DFT results

crystal & space group & method & result \\
\hline
arsenic telluride & #11 & r2SCAN+D4 & volume of the unit cell (Z = 2) 295.5 Å³ \\
marcasite FeS2 & Pnnm & DFT-r2SCAN & volume of the unit cell 80.82 Å³; number of formula units Z 2 \\
TiNi4Cd & F-43m & DFT-r2SCAN & volume of the unit cell (24 atoms) 301.4 Å³; volume per atom 12.56 Å³ \\
CuHg2GaTe4 & I-42m & DFT-HSE06 & volume of the unit cell (Z = 2) 500.3 Å³; volume per atom 31.27 Å³ \\
ScTi3C4 & Cmmm & DFT-PBEsol & volume of the unit cell 166.6 Å³; number of atoms in the cell 16 \\
tin ditelluride & #194 & rVV10 & volume of the unit cell (6 atoms) 199.3 Å³; volume per atom 33.21 Å³ \\
Fe$_3$Ir & #71 & DFT-PBEsol & volume of the unit cell 96.80 Å³; number of atoms in the cell 8 \\
LaAuSn & #186 & DFT-HSE06 & volume of the unit cell 156.5 Å³; number of formula units Z 2 \\
orthorhombic silver chromate & - & DFT-r2SCAN & volume of the unit cell (Z = 4) 383.0 Å³ \\
MoTiSr₂O₆ & I4/m & vdW-DF2 & volume of the unit cell 263.2 Å³; number of atoms in the cell 20; volume per atom 13.16 Å³ \\
Ag3TcBr6Cl2 & C2/m & r2SCAN+rVV10 & volume of the unit cell 629.0 Å³; number of formula units Z 2 \\
Pb$_2$Sc$_2$O$_5$ & #55 & DFT-r2SCAN & volume of the unit cell 266.0 Å³; number of atoms in the cell 18 \\
MoRu3Ge4 & R3 & PET-OMat-S (machine-learned potential) & volume of the unit cell (hexagonal axes, 24 atoms) 358.6 Å³ \\
YCuF$_6$ & #148 & SevenNet-l3i5 (machine-learned potential) & volume of the unit cell (hexagonal axes, Z = 3) 372.0 Å³ \\
CoPt$_3$Ge$_2$Si$_2$ & #6 & MACE-MPA-0 (machine-learned potential) & volume of the unit cell 121.1 Å³; number of formula units Z 1 \\
GeCS$_4$ & #82 & DFT-PBEsol & volume of the unit cell (12 atoms) 228.5 Å³; volume per atom 19.04 Å³ \\